According to r2SCAN+D4, NbTe2 [P-3m1, No. 164] has a total spin moment of 0.00 μB per formula unit. At the DFT-r2SCAN level, Sr2CaRuO6 [P21/c] (remark: the magnetic order is undecided) shows a total spin moment of 2.0 μB/formula unit.